PBEsol+DMFT predicts that cubic SnIrRuMg (No. 216) has a largest lasting moment of a d shell in the paramagnet of 0.044 μB and a largest instantaneous moment of a d shell of 1.362 μB.
PBEsol+DMFT gives Pd6NiBi (P4/mmm) a largest lasting moment of a d shell in the paramagnet of 0.789 μB and a largest instantaneous moment of a d shell of 1.053 μB.
PBEsol+DMFT predicts that HfZr2Ni4As4 (Pm) has a largest lasting moment of a d shell in the paramagnet of 0.036 μB, a largest instantaneous moment of a d shell of 0.999 μB and a mass enhancement of the quasiparticles of 1.150.
PBEsol+DMFT predicts that trigonal VMoW2Te8 (No. 156) has a largest lasting moment of a d shell in the paramagnet of 0.788 μB, a largest instantaneous moment of a d shell of 2.014 μB and a mass enhancement of the quasiparticles of 1.714.
PBEsol+DMFT predicts that MgFeO2 (Pmmm) has a largest lasting moment of a d shell in the paramagnet of 3.834 μB and a largest instantaneous moment of a d shell of 3.855 μB.
PBEsol+DMFT gives TiSHCl (R3m) (on the lattice of ZrSHCl) a largest lasting moment of a d shell in the paramagnet of 0.000 μB and a largest instantaneous moment of a d shell of 1.473 μB.
PBEsol+DMFT gives hexagonal CoNi3 (No. 194) ((0001) biaxial strain, ε = -1.2%) a largest lasting moment of a d shell in the paramagnet of 1.174 μB, a largest instantaneous moment of a d shell of 1.710 μB and a mass enhancement of the quasiparticles of 2.426.
PBEsol+DMFT predicts that the (001) surface of tetragonal Ni2Nb (No. 139) (d_slab = 15.6 Å) has a largest lasting moment of a d shell in the paramagnet of 0.145 μB, a largest instantaneous moment of a d shell of 1.772 μB and a mass enhancement of the quasiparticles of 1.286.
PBEsol+DMFT predicts that CaCoOS (Cmc21) (+1.5% shear strain between [010] and [100]) has a largest lasting moment of a d shell in the paramagnet of 2.782 μB and a largest instantaneous moment of a d shell of 2.826 μB.
PBEsol+DMFT gives cubic Ni4N ((001) biaxial strain, ε = -1.2%) a largest lasting moment of a d shell in the paramagnet of 0.789 μB and a largest instantaneous moment of a d shell of 1.068 μB.
PBEsol+DMFT gives rhombohedral CuMg7O8 (No. 166) (5 GPa) a largest lasting moment of a d shell in the paramagnet of 0.923 μB and a largest instantaneous moment of a d shell of 0.961 μB.
PBEsol+DMFT gives Ti2CAs (P63/mmc) a largest lasting moment of a d shell in the paramagnet of 0.092 μB and a largest instantaneous moment of a d shell of 1.559 μB.
PBEsol+DMFT gives a neutral Ti-on-Hf antisite (site 3 of 3) in rhombohedral VTiHf3N5 (No. 160) (40 atoms per supercell) a largest lasting moment of a d shell in the paramagnet of 0.803 μB and a largest instantaneous moment of a d shell of 1.939 μB.
PBEsol+DMFT gives orthorhombic CoW (No. 51) a largest lasting moment of a d shell in the paramagnet of 0.168 μB, a largest instantaneous moment of a d shell of 1.465 μB and a mass enhancement of the quasiparticles of 1.238.
PBEsol+DMFT predicts that tetragonal CoYC (No. 131) has a largest lasting moment of a d shell in the paramagnet of 0.690 μB, a largest instantaneous moment of a d shell of 1.548 μB and a mass enhancement of the quasiparticles of 2.302.
PBEsol+DMFT gives HfTa2Fe3 (P4/mmm) a largest lasting moment of a d shell in the paramagnet of 0.792 μB, a largest instantaneous moment of a d shell of 1.842 μB and a mass enhancement of the quasiparticles of 1.992.